Simulation summary

We ran r²SCAN+rVV10 on monoclinic La₂O₄ in No. 12 and found that its shear modulus μ is 54 GPa and its elastic modulus (E) is 143 GPa.